Computed values

We ran DFT (r2SCAN) on Cu8GaGe2 (Immm) and found that its atomic volume is 12.9 Å³ per atom.

We ran r2SCAN with HSE06 band edges on a H interstitial defect in TiSn3O8 (Immm) (remark: further charges may be stable) and found that its E_ZPL (hole capture, initial charge 0) is 3.10 eV, its E_rel (h⁺ capture at q = 0) is 0.78 eV, its mean phonon energy E_ph for capture of a hole by the 0 charge state is 78 meV, its lower-bound estimate of the Huang–Rhys parameter S for hole trapping in charge state 0 is 10.0, its classical barrier for nonradiative hole capture in charge state 0 is 1.74 eV and its emission peak energy for radiative hole capture in charge state 0 is 2.33 eV.

When tetragonal CaFeAsF (at 300 K) is calculated with DFT (r2SCAN), the upper cut-off frequency enclosing 50% of the integrated spectral thermal conductivity κ(ω) is 73 1/cm and the upper cut-off frequency enclosing 90% of the integrated spectral thermal conductivity κ(ω) is 227 1/cm.

When Rb4MnBr7 (C2/m) is calculated with r2SCAN+U+rVV10, the m* of holes at 14° from the normal to (100) is 2.1 m₀, the m_h* along b is 20 m₀ and the hole band mass in a direction inclined at 14° to [001] is 24 m₀.

When Zn3Ga3Te2SeI3 (P31m) is calculated with rVV10, the atomic volume is 31.2 Å³ per atom.

We ran r2SCAN+rVV10 on Rb2HgO2 (I4/mmm) and found that its elongation of the Wulff polyhedron is 1.16, its Wulff shape flatness is 1, its dominant facet family's share of the equilibrium crystal shape (ECS) area is 59 %, its area-averaged γ of the equilibrium crystal shape (ECS) is 0.30 J/m², its formation energy at a particle size of 5 nm is -1.124 eV per atom and its sphericity of the equilibrium crystal shape is 0.83.

When Sr11InP9 (Iba2) is calculated with r2SCAN+rVV10, the effective mass of electrons is 1.80 m₀.

When SrGaGeH (P3m1) is calculated with hybrid DFT (HSE06), the theoretical E_g^dir is 1.32 eV and the theoretical E_g^SOC is 0.99 eV.

When BaPd2Ge (Pmmn) is calculated with DFT (r2SCAN), the shear modulus μ is 17.8 GPa, the Young's modulus of elasticity is 48.7 GPa, the Poisson's ratio σ is 0.37, the density ρ is 7.43 g/cm³, the bulk modulus of elasticity is 59.4 GPa and the Ranganathan–Ostoja-Starzewski anisotropy index is 2.7.

When high-pressure δ-V2O5 (+3% biaxial strain in the (010) plane) is calculated with DFT (r2SCAN), the distance from oxygen to the furthest atom in its first coordination sphere is 1.807 angstrom and the lattice strain Δd/d_0 of the (010) planes is -2.169 %.

When ZrAgInSn (Pmmm) is calculated with WC (remark: doubtful: it includes the strain energy of another functional's geometry), the enthalpy of formation is -0.31 eV per atom.

When FrAlPo2 (C2/c) is calculated with r2SCAN + SOC, the valence-band spin splitting is 0.00 meV, the spin-splitting parameter α of the valence band is 0.00 eV Å, the CB spin splitting is 0.00 meV and the linear spin-splitting coefficient of the conduction band is 0.00 eV Å.

We ran r2SCAN+rVV10 on Ca2Os2I (P6_3/mmc) and found that its absorption cross section per particle volume (C_abs/V) for a small sphere immersed in water, 400 to 700 nm is 14 μm²/μm³ and its absorption cross section per particle volume (C_abs/V) for a small sphere immersed in water, 700 to 1350 nm is 6.8 μm²/μm³.

We ran DFT (r2SCAN) on Ba2IrPdGa6 (R-3m) and found that its real part of the relative permittivity at 633 nm is 4.0 and its dielectric loss factor ε″ at 633 nm wavelength is 17.

When LaPt2AuSi (P4/nmm) is calculated with DFT (r2SCAN), the atomic volume is 19.4 Å³ per atom.

We ran DFT (r2SCAN) on CaRh2Zn2 (P4/mbm) and found that its imaginary dielectric function ε_2 (interband only) at 3 eV is 12 and its imaginary dielectric function ε_2 (interband only) at 5 eV is 6.8.

When ScTi2Se4 (C2/m) is calculated with DFT (r2SCAN), the scandium 3d occupation number per atom is 1.7, the titanium 3d occupation number per atom is 2.8, the Ti 3d-band center vs. E_F (occupied states) is -2.47 eV, the selenium 4p occupation number per atom is 4.7 and the Se 4p-band center vs. E_F (occupied states) is -4.02 eV.

When a (100) slab of Ba3Sb2O (Pbam) (top layer O, then Ba, from the bulk band edges) is calculated with r2SCAN+rVV10, the VBM depth below vacuum is 1.93 eV.

We ran DFT (r2SCAN) on La2Ag2Au (Amm2) and found that its gold 5d occupation number per atom is 9.6 and its Au 5d-band center vs. E_F (occupied states) is -5.02 eV.

When Ca2PdZn (P2_1/m) is calculated with DFT (r2SCAN), the PDOS(E_F) of calcium 3d orbitals per eV per atom of Ca is 0.52, the PDOS(E_F) of palladium 4d orbitals per eV per atom of Pd is 0.12 and the PDOS(E_F) of zinc 3d orbitals per eV per atom of Zn is 0.006.

When SrZnSn (P6_3/mmc) is calculated with DFT (r2SCAN), the V_zz(Sr) is -0.15 ×10²¹ V/m², the Sr quadrupolar asymmetry parameter η_Q is 0.00, the size of the Sr NMR quadrupolar coupling C_Q is 1.13 MHz, the highest pure quadrupole resonance frequency of strontium is 0.188 MHz, the V_zz(Zn) is 9.96 ×10²¹ V/m² and the Zn quadrupolar asymmetry parameter η_Q is 0.00.

When Sc2AgGa2 (P4/mbm) is calculated with DFT (r2SCAN) (remark: metallic, and in good metals electrons carry most of the heat), the bulk/shear modulus ratio is 1.62, the v_l is 5.25 km s⁻¹, the shear-wave speed c_s is 3.06 km s⁻¹, the Debye sound velocity v_D is 3.39 km s⁻¹, the Debye temperature is 379 K and the minimum lattice contribution to the thermal conductivity is 0.89 W/m·K.

We ran DFT (r2SCAN) on Y2RuAl3 (R-3m) and found that its PDOS(E_F) of yttrium 4d orbitals per eV per atom of Y is 0.71, its PDOS(E_F) of ruthenium 4d orbitals per eV per atom of Ru is 1.15 and its PDOS(E_F) of aluminum 3p orbitals per eV per atom of Al is 0.31.

We ran DFT (r2SCAN) on La3Ir2Ge7 (Cmmm) and found that its imaginary dielectric function ε_2 (interband only) at 3 eV is 14 and its imaginary dielectric function ε_2 (interband only) at 5 eV is 9.4.